First-principles data

At the r²SCAN level, cubic Au1 Li2 (space group No. 225) shows a unit-cell volume of 227.6 Å³ and a number of formula units Z of 4.

According to MACE-MPA-0 (machine-learned potential), tetragonal Cu1 Pt2 Zn5 (space group No. 139) has a unit cell volume of 225.8 Å³ and a number of atoms in the cell of 16.

According to HSE03, rhombohedral Ir1 Pt3 Rh4 (space group No. 166) has a unit cell volume (hexagonal axes, 24 atoms) of 340.8 Å³ and a volume per atom of 14.20 Å³.

At the GGA-PBEsol level, hexagonal Au5 Ba1 (space group No. 191) shows a conventional cell volume of 129.1 Å³ and a number of atoms in the cell of 6.

According to r2SCAN+U, monoclinic As2 Co3 O8 (space group No. 14) has a volume of the unit cell of 311.0 Å³, a number of atoms in the cell of 26 and a volume per atom of 11.96 Å³.

At the r²SCAN level, orthorhombic Ga1 Ni1 Sc1 (space group No. 62) shows a cell volume of 186.4 Å³ and a number of atoms in the cell of 12.

At the SevenNet-0 (machine-learned potential) level, Pb3SnTe4 (space group C2/m) shows a volume of the conventional unit cell (Z = 2) of 556.5 Å³.

At the r2SCAN+U level, CoPO4 (space group C2221) shows a cell volume V of 345.4 Å³, a number of atoms in the cell of 24 and a volume per atom of 14.39 Å³.